Calculated properties

Compound & Symmetry & Theory & Remark & Net moment [μB per formula unit] \\
\hline
Co$_6$Ni$_5$Ru$_3$ & P3m1 & DFT (PBE) & another spin order may be lower & 10.04 \\
HfPbS$_3$ & Pnma & HSE06+D3 & - & 0.00 \\
Li4BaMgTe4 & P2/m & HSEsol & - & 0.00 \\
MnAu5 & Pmmn & DFT (PBEsol) & other calculations of this phase find no net moment & 4.27 \\